DFT results

## V3Zn2N (P4_132, No. 213)
r2SCAN+rVV10 results
unit cell volume (24 atoms): 275.1 Å³

## Y5AlGe5 (Cmcm, No. 63)
DFT (r2SCAN) results
unit cell volume: 972.0 Å³
number of atoms in the cell: 44
volume per atom: 22.09 Å³

## La2RhIn4Si2 (I4/mmm, No. 139)
DFT (PBEsol) results
conventional cell volume (18 atoms): 416.9 Å³

## KTlZn2F6 (Fm-3m, No. 225)
optB88-vdW results
unit-cell volume (40 atoms): 564.9 Å³

## Mo2MnB2 (P4/mbm, No. 127)
DFT (PBEsol) results
remark: not the ground state
conventional cell volume: 103.6 Å³
number of atoms in the cell: 10

## NaLiLu2(NO3)8 (P1, No. 1)
hybrid DFT (HSE06) results
volume of the conventional unit cell: 460.8 Å³
number of atoms in the cell: 36

## La2Sc2TeSe5 (Amm2, No. 38)
r2SCAN+D4 results
unit cell volume (20 atoms): 521.6 Å³

## Tl3Tb2DyTe6 (C2/m, No. 12)
r2SCAN+rVV10 results
unit-cell volume: 817.7 Å³
number of atoms in the cell: 24

## Hf3VAl2C2 (P3m1, No. 156)
DFT (r2SCAN) results
conventional cell volume: 122.8 Å³
number of formula units Z: 1

## V2RhGa (I4/mmm, No. 139)
DFT (PBEsol) results
conventional cell volume: 211.0 Å³
number of atoms in the cell: 16

## FeSbTe (P2_1/c, No. 14)
DFT (r2SCAN) results
unit cell volume: 256.3 Å³
number of formula units Z: 4
volume per atom: 21.36 Å³

## Mn2Pd (I4/mmm, No. 139)
DFT (r2SCAN) results
volume of the unit cell: 89.28 Å³
number of formula units Z: 2